Calculated properties

compound; symmetry; method; hole effective mass mh* in the (001) plane [m0]; effective hole mass along the crystallographic c axis [m0]
MnInAlS4; I-4, no. 82; r2SCAN; 2.8; 1.7